Computed values

| Formula | Space group | Theory | Result |
|---|---|---|---|
| CsInSeCl2 | Pnma, no. 62 | r2SCAN+rVV10 | cell volume V (20 atoms) 647.0 Å³ |
| Lu4N2S3 | C2/m, no. 12 | r2SCAN | unit cell volume (Z = 2) 354.1 Å³ |
| PbCdTe2 | I4/mcm, no. 140 | SevenNet-0 (machine-learned potential) | unit cell volume (16 atoms) 507.8 Å³ |
| Mg3Cu2Se5 | R-3m, no. 166 | HSE06 | conventional cell volume (hexagonal axes, Z = 3) 574.2 Å³ |
| AlBAs2 | Amm2, no. 38 | rev-vdW-DF2 | volume of the unit cell (8 atoms) 173.6 Å³ |
| Ba2MgS2I2 | I4/mmm, no. 139 | PBEsol | unit cell volume (14 atoms) 429.1 Å³ |
| Cu4O | C2/m, no. 12 | r2SCAN | volume of the conventional unit cell 1349 Å³; number of formula units Z 24 |
| Ba8AuZn2 | C2/m, no. 12 | r2SCAN | unit-cell volume 969.3 Å³; number of atoms in the cell 22 |
| Au2AgSn | P-6m2, no. 187 | LDA | volume of the conventional unit cell (4 atoms) 82.29 Å³ |
| In2AlSbAs2 | Cm, no. 8 | HSE06 | volume of the conventional unit cell 341.5 Å³; number of atoms in the cell 12 |
| Nd3Cr11B4 | Cmmm, no. 65 | PBE | conventional cell volume (36 atoms) 490.7 Å³; volume per atom 13.63 Å³ |
| RhCuAl4 | R-3m, no. 166 | LDA | volume of the conventional unit cell (hexagonal axes, 18 atoms) 283.7 Å³ |